{"formula": "Ba2Bi2O5", "sg": "P21/c", "case": "O 1s core level, reference: IrO2, in space group 136", "xc": "r2SCAN", "binding energy from the valence band top [eV]": 528.00, "binding energy shift [eV]": -2.00, "initial state part of the shift [eV]": -2.96, "screening part of the shift [eV]": 0.96}
{"formula": "Hf3TiO8", "sg": "I-42m", "case": "Ti 2p3/2 core level", "xc": "HSE06", "binding energy from the valence band top [eV]": 455.00}
{"formula": "PtSeS", "sg": "P3m1", "case": "Se 3d5/2 core level", "xc": "HSE06", "binding energy from the valence band top [eV]": 53.87}
{"formula": "Mg2TiO4", "sg": "P4122", "case": "O 1s core level, reference: IrO2, in space group 136", "xc": "r2SCAN", "binding energy from the valence band top [eV]": 527.66, "binding energy shift [eV]": -2.34, "initial state part of the shift [eV]": -4.14, "screening part of the shift [eV]": 1.80}
{"formula": "ilmenite NiTiO3", "sg": "R-3", "case": "O 1s core level", "xc": "HSE06", "binding energy from the valence band top [eV]": 526.75}
{"formula": "HfTe3O8", "sg": "Ia-3", "case": "O 1s core level", "xc": "HSE06", "binding energy from the valence band top [eV]": 527.08}
{"formula": "orthorhombic Gd2TiO5", "case": "O 1s core level, reference: IrO2, in space group 136", "xc": "r2SCAN", "binding energy from the valence band top [eV]": 527.70, "binding energy shift [eV]": -2.30, "initial state part of the shift [eV]": -3.66, "screening part of the shift [eV]": 1.37}
{"formula": "α-NbO2", "case": "Nb 3d core level, reference: niobium, in space group 229", "xc": "r2SCAN", "binding energy from the valence band top [eV]": 205.06, "binding energy shift [eV]": 2.76, "initial state part of the shift [eV]": 2.09, "screening part of the shift [eV]": 0.68}